## Cu2Mn2Sr3As4 (P-3m1)
r2SCAN results
cell volume (Z = 1): 249.7 Å³

## GaPdO2 (R-3m)
r2SCAN results
cell volume (hexagonal axes, 12 atoms): 135.3 Å³